DFT results

formula  space group  method  computed smallest direct gap [eV]
CHN5O3  Cc  HSE06+D3  4.881